film of trigonal Ge2As2Te5(0001) on ferroelectric orthorhombic HfO2(100)
functional: r2SCAN+rVV10 with HSE06 band edges
valence offset (film less substrate): 3.47 eV
conduction offset (film less substrate): -2.12 eV